First-principles data

Task: estimate the HSE result for C7H9NO (space group Pc, #7).
Answer: calculated bandgap 4.68 eV

In experiments on Dy4GaSbS9 (Aea2), the band gap is 2.58 eV (orthorhombic).
Q: What does mBJ give for Dy4GaSbS9 (space group Aea2) (on the r2SCAN structure) (remark: 4f levels left out)?
A: The calculated Eg (direct) is 3.02 eV.

Q: What does r²SCAN give for Cs2CdFe(CN)6 (space group Fm-3m, #225)?
A: The modulus of rigidity is 11.3 GPa, the Young's modulus is 31.7 GPa, the Poisson's ratio is 0.40, the calculated density is 3.19 g/cm3, the hydrostatic bulk modulus is 54.3 GPa and the A^U is 7.6.

Q: What does r2SCAN+U give for LiIn2TiCl6 (lithium indium titanium chloride) (space group P-1, #2)?
A: The electron DOS effective mass is 4.9 m_0, the effective conduction band density of states (300 K) is 2.8e+20 cm⁻³, the ΔE to next CB (same spin) is 0.02 eV, the mh is 4.5 m_0, the density-of-states mass md* for holes is 4.6 m_0 and the effective density of states in the valence band at room temperature is 2.5e+20 cm⁻³.

Q: What does r²SCAN give for Mn3RhS6 (space group R-3)?
A: The modulus of rigidity is 32.6 GPa, the Young's modulus is 83.9 GPa, the Poisson's ratio is 0.29, the calculated density is 4.37 g/cm3, the hydrostatic bulk modulus is 65.8 GPa and the A^U is 0.30.

Task: estimate the r2SCAN+rVV10 with HSE06 band edges result for the point defect V(Se) in ε-indium monoselenide (2i site at (2/3, 1/3, 0.16), under the growth conditions most favorable for the defect).
Answer: formation energy with the Fermi level at midgap 1.29 eV

Q: What does r²SCAN give for the Mn-Rh-Al compound MnRh2Al3 (space group P4/mmm, #123)?
A: The logarithmic derivative of the magnetic moment with respect to volume is 1.95 and the hydrostatic bulk modulus is 153 GPa.

Q: What does r2SCAN+rVV10 give for Ba2ZrTe4 (barium zirconium telluride) (space group P2_1/m, #11)?
A: The E above hull is 90 meV/atom, the atomization energy per atom is 4.49 eV atom⁻¹, the calculated density is 5.22 g/cm3 and the SOC-corrected formation energy is -1.566 eV atom⁻¹.

Task: estimate the r2SCAN + SOC result for Cr4SnSe8 (chromium tin selenide) (space group F-43m, #216).
Answer: total spin magnetisation (μ₀M_spin) 0.45 T

Q: What does HSE give for Ba5Se4Te (space group Immm, #71) (remark: doubtful)?
A: The electron effective mass is 0.41 m_0.

Q: What does r2SCAN with HSE06 band edges give for Si on Zn's site in stannite Cu2ZnSiS4 (space group I-42m) (in the growth that favours it most)?
A: The formation energy with the Fermi level at midgap is 2.24 eV.

Experiment gives unstrained CdS (wurtzite, P63mc) a band gap of 2.5 eV (bulk).
Q: What does r²SCAN give for greenockite (cadmium(II) sulfide) (+1% axial strain in the [11-20] direction)?
A: The calculated bandgap is 1.60 eV.

Task: estimate the r²SCAN result for Sn2(SO4)3 (space group R-3, #148).
Answer: E above hull 17 meV/atom, atomization energy per atom 4.36 eV atom⁻¹, calculated density 3.41 g/cm3 and SOC-corrected formation energy -1.450 eV atom⁻¹

Q: What does r2SCAN with HSE06 band edges give for Ba on K's site in KCa4(BO3)3 (space group Ama2)?
A: The zero-phonon line energy E_ZPL for capture of a hole by the defect with charge 0 is 5.56 eV, the E_rel (h⁺ capture at q = 0) is 0.97 eV, the mean phonon energy Eph for capture of a hole by the 0 charge state is 69 meV, the S (Huang–Rhys, lower bound) for h⁺ capture at q = 0 is 14.0, the classical NMP hole-capture barrier (initial charge state 0) is 5.42 eV and the PL band maximum ħω_max for radiative capture of a VBM hole in charge state 0 is 4.59 eV.

Q: What does r²SCAN give for RhPdSb (rhodium palladium antimonide) (space group P4/nmm, #129)?
A: The absorptive part of the interband relative permittivity at 3 eV is 12 and the absorptive part of the interband relative permittivity at 5 eV is 5.6.

Q: What does HSE give for the (100) surface plane of MgCd3Se4 (magnesium cadmium selenide) (space group P-43m, #215) (outermost layer a half layer of Cd, subsurface 2 Se, from the bulk band edges)?
A: The surface ionisation energy is 6.18 eV.